DFT results

When the lanthanum gold germanide LaAuGe in P6₃mc is calculated with DFT (r2SCAN), the a-axis resistivity at 300 K is 83 uOhm cm and the resistivity ρ_c at T = 300 K is 320 uOhm cm.
We ran DFT (r2SCAN) on the erbium nickel boride ErNi₄B in P6/mmm and found that its a-axis resistivity at 300 K is 29 uOhm cm and its resistivity ρ_c at T = 300 K is 10 uOhm cm.
We ran DFT (r2SCAN) on NdNiSn intermetallic in Pnma and found that its a-axis resistivity at 300 K is 100 uOhm cm, its resistivity ρ_b at T = 300 K is 56 uOhm cm and its resistivity ρ_c at T = 300 K is 96 uOhm cm.
When HfCuGe in I4/mmm is calculated with DFT (r2SCAN), the a-axis resistivity at 300 K is 11 uOhm cm and the resistivity ρ_c at T = 300 K is 14 uOhm cm.
We ran PBEsol + spin-orbit coupling on ZrNiAl-type LaPdSn and found that its a-axis resistivity at 300 K is 63 uOhm cm and its resistivity ρ_c at T = 300 K is 31 uOhm cm.